{"formula": "SrCaSn", "sg": "Pnma", "case": "Sn vacancy, in the growth that favours it most", "xc": "r²SCAN with HSE06 band edges", "remark": "further charges may be stable", "charge-state +3 formation energy (E_F at the VB maximum) [eV]": 0.35, "charge-state +2 formation energy (E_F at the VB maximum) [eV]": 0.01, "charge-state +1 formation energy (E_F at the VB maximum) [eV]": 0.40}
{"formula": "CaPd2Al", "sg": "R-3m, no. 166", "xc": "r²SCAN", "C_abs/V of a small sphere in water (400–700 nm) [μm²/μm³]": 31, "C_abs/V of a small sphere in water (700–1350 nm) [μm²/μm³]": 8.0}